| Formula | Symmetry | Method | Unit cell volume [Å³] | Number of formula units Z |
|---|---|---|---|---|
| V6Mo3ZnW2 intermetallic | Immm | MACE-MPA-0 (machine-learned potential) | 346.7 | 2 |